Computed values

According to r²SCAN+rVV10, K2PdSe2 (space group Immm) (at 300 K) has a force from third-order IFCs as % of that from second-order IFCs at classical thermal displacements of 22, a percent 4-phonon contribution to τ⁻¹ of heat-carrying phonons of 11 and a 100 × κ<sub>C</sub>/(κ<sub>P</sub> + κ<sub>C</sub>) of 3.
According to r²SCAN+rVV10, BaGeAs<sub>2</sub> (space group I-42d, No. 122) (at T = 300 K) has a force from third-order IFCs as % of that from second-order IFCs at classical thermal displacements of 20, a percent 4-phonon contribution to τ⁻¹ of heat-carrying phonons of 13 and a 100 × κ<sub>C</sub>/(κ<sub>P</sub> + κ<sub>C</sub>) of 16.
According to r²SCAN+U, tetragonal spinel Mn<sub>2</sub>TiO<sub>4</sub> (at T = 300 K) has a force from third-order IFCs as % of that from second-order IFCs at classical thermal displacements of 17, a percent 4-phonon contribution to τ⁻¹ of heat-carrying phonons of 5 and a 100 × κ<sub>C</sub>/(κ<sub>P</sub> + κ<sub>C</sub>) of 10.
According to r²SCAN+rVV10, triclinic NbS<sub>3</sub> (at T = 600 K) has a force from third-order IFCs as % of that from second-order IFCs at classical thermal displacements of 21, a percent 4-phonon contribution to τ⁻¹ of heat-carrying phonons of 15 and a 100 × κ<sub>C</sub>/(κ<sub>P</sub> + κ<sub>C</sub>) of 4.
According to r²SCAN, CaGeS2 (space group Pmc21) (at 300 K) has a force from third-order IFCs as % of that from second-order IFCs at classical thermal displacements of 20, a percent 4-phonon contribution to τ⁻¹ of heat-carrying phonons of 9 and a 100 × κ<sub>C</sub>/(κ<sub>P</sub> + κ<sub>C</sub>) of 8.
According to r²SCAN+rVV10, Tl2ZrS3 (space group P21/m) (at 300 K) has a force from third-order IFCs as % of that from second-order IFCs at classical thermal displacements of 21, a percent 4-phonon contribution to τ⁻¹ of heat-carrying phonons of 17 and a 100 × κ<sub>C</sub>/(κ<sub>P</sub> + κ<sub>C</sub>) of 16.
At the r²SCAN level, Sr<sub>2</sub>TaN<sub>3</sub> (space group C2/c, No. 15) (at T = 600 K) shows a force from third-order IFCs as % of that from second-order IFCs at classical thermal displacements of 21, a percent 4-phonon contribution to τ⁻¹ of heat-carrying phonons of 17 and a 100 × κ<sub>C</sub>/(κ<sub>P</sub> + κ<sub>C</sub>) of 36.
At the r²SCAN+rVV10 level, AlPSe<sub>3</sub>S (space group P1, No. 1) (at T = 300 K) shows a force from third-order IFCs as % of that from second-order IFCs at classical thermal displacements of 16, a percent 4-phonon contribution to τ⁻¹ of heat-carrying phonons of 10 and a 100 × κ<sub>C</sub>/(κ<sub>P</sub> + κ<sub>C</sub>) of 1.
At the r²SCAN+U level, NiSnO<sub>3</sub> (space group R3c, No. 161) (at T = 300 K) shows a force from third-order IFCs as % of that from second-order IFCs at classical thermal displacements of 15, a percent 4-phonon contribution to τ⁻¹ of heat-carrying phonons of 3 and a 100 × κ<sub>C</sub>/(κ<sub>P</sub> + κ<sub>C</sub>) of 1.
At the r²SCAN+rVV10 level, BaZnOTe (space group P63mc) (at 300 K) shows a force from third-order IFCs as % of that from second-order IFCs at classical thermal displacements of 23, a percent 4-phonon contribution to τ⁻¹ of heat-carrying phonons of 9 and a 100 × κ<sub>C</sub>/(κ<sub>P</sub> + κ<sub>C</sub>) of 1.
According to r²SCAN, Sc(TeO<sub>3</sub>)F (space group Pnna, No. 52) (at T = 300 K) has a force from third-order IFCs as % of that from second-order IFCs at classical thermal displacements of 17, a percent 4-phonon contribution to τ⁻¹ of heat-carrying phonons of 11 and a 100 × κ<sub>C</sub>/(κ<sub>P</sub> + κ<sub>C</sub>) of 27.
According to r²SCAN, Ag<sub>3</sub>BiCd<sub>2</sub>O<sub>6</sub> (space group C2/m, No. 12) (at T = 300 K) has a force from third-order IFCs as % of that from second-order IFCs at classical thermal displacements of 19, a percent 4-phonon contribution to τ⁻¹ of heat-carrying phonons of 26 and a 100 × κ<sub>C</sub>/(κ<sub>P</sub> + κ<sub>C</sub>) of 5.
At the r²SCAN level, CaAl2As2O7 (space group R32) (at 600 K) shows a force from third-order IFCs as % of that from second-order IFCs at classical thermal displacements of 21, a percent 4-phonon contribution to τ⁻¹ of heat-carrying phonons of 16 and a 100 × κ<sub>C</sub>/(κ<sub>P</sub> + κ<sub>C</sub>) of 16.
At the r²SCAN level, brannerite-type CdV<sub>2</sub>O<sub>6</sub> (at T = 300 K) shows a force from third-order IFCs as % of that from second-order IFCs at classical thermal displacements of 15, a percent 4-phonon contribution to τ⁻¹ of heat-carrying phonons of 10 and a 100 × κ<sub>C</sub>/(κ<sub>P</sub> + κ<sub>C</sub>) of 10.
At the r²SCAN+rVV10 level, KZnAs (space group P6<sub>3</sub>/mmc, No. 194) (at T = 300 K) shows a force from third-order IFCs as % of that from second-order IFCs at classical thermal displacements of 21, a percent 4-phonon contribution to τ⁻¹ of heat-carrying phonons of 15 and a 100 × κ<sub>C</sub>/(κ<sub>P</sub> + κ<sub>C</sub>) of 2.
According to r²SCAN, Al2S3 (space group R-3c) (at 600 K) has a force from third-order IFCs as % of that from second-order IFCs at classical thermal displacements of 21, a percent 4-phonon contribution to τ⁻¹ of heat-carrying phonons of 10 and a 100 × κ<sub>C</sub>/(κ<sub>P</sub> + κ<sub>C</sub>) of 13.